Calculated properties

[Boltzmann equation in r²SCAN+rVV10, with In's mass set to 69.7] orthorhombic InGa2N3 [#36], temperature: 300, mass of: In, mass: 69.7: wave-like tunneling fraction of the lattice thermal conductivity at room temperature from the Boltzmann transport equation in r2SCAN with the mass of one element altered = 0.35 %, Γ_4ph/Γ_total of heat-carrying phonons at room temperature (r2SCAN, BTE, mass of one element changed) = 5.5 %, phonon mean free path at 50% cumulative lattice thermal conductivity at room temperature (BTE, r2SCAN, one element's mass changed) = 272.8 nm, lattice thermal conductivity along the a axis at room temperature from the Boltzmann transport equation in r2SCAN with the atomic mass of one element changed = 121.65 W/mK, b-axis lattice thermal conductivity at room temperature (BTE, r2SCAN) with the atomic mass of one element changed = 83.85 W/mK, r²SCAN Boltzmann transport lattice thermal conductivity κ_lat along c at room temperature with an artificial mass for one element = 113.45 W/mK
[Boltzmann equation in r²SCAN, with Al's mass set to 75] trigonal AlSnAsO6 [#149], temperature: 300, mass of: Al, mass: 75.0: wave-like tunneling fraction of the lattice thermal conductivity at room temperature from the Boltzmann transport equation in r2SCAN with the mass of one element altered = 0.80 %, Γ_4ph/Γ_total of heat-carrying phonons at room temperature (r2SCAN, BTE, mass of one element changed) = 1.9 %, phonon mean free path at 50% cumulative lattice thermal conductivity at room temperature (BTE, r2SCAN, one element's mass changed) = 110.4 nm, lattice thermal conductivity along the a axis at room temperature from the Boltzmann transport equation in r2SCAN with the atomic mass of one element changed = 30.18 W/mK, b-axis lattice thermal conductivity at room temperature (BTE, r2SCAN) with the atomic mass of one element changed = 30.18 W/mK, r²SCAN Boltzmann transport lattice thermal conductivity κ_lat along c at room temperature with an artificial mass for one element = 30.41 W/mK